Within HSE06, Ca(i) in CaGeO3 (P-1) (remark: further charges may be stable) is found to have a transition level above valence band (+2/0) of 3.95 eV and a transition level below conduction band (+2/0) of 1.27 eV.

scandium zirconium manganese antimonide (Sc3Zr3MnSb2) (P-62m) was studied in PET-OMat-S (machine-learned potential) (remark: without LO-TO splitting), where its highest zone-center phonon equals 207 cm⁻¹.